First-principles data

## SrMg₂Bi₂ [I4/mmm]
MN15 results
calculated band gap: 1.11 eV